1. YMnFeO5 (Pbam): r2SCAN+U enthalpy of formation -2.55 eV/atom
2. TaP₂ (C2/m, No. 12), (110) surface plane: DFT-r2SCAN surface energy γ 1.70 J m⁻²
3. Ti₂GaC MAX phase, bromine replacing carbon (BrC), on 1 of 8 sublattice sites: MACE-MPA-0 (machine-learned potential) substitution energy 3.52 eV
4. CaYPd₂ (P4/mmm, No. 123): DFT-r2SCAN calcium 3d density of states at the Fermi energy per eV per calcium atom 0.40, yttrium 4d density of states at the Fermi energy per eV per yttrium atom 0.68, palladium 4d density of states at the Fermi energy per eV per palladium atom 0.12